[OFR2] hexagonal Ni3Sn in P63/mmc: total magnetic moment per atom = 0.00 μB per atom
[DD-RSH-CAM] rhombohedral ZnInPS in R3m, lithium-for-zinc substitution: ε(0/-) − E_v = 0.05 eV, E_c − ε(0/-) = 1.90 eV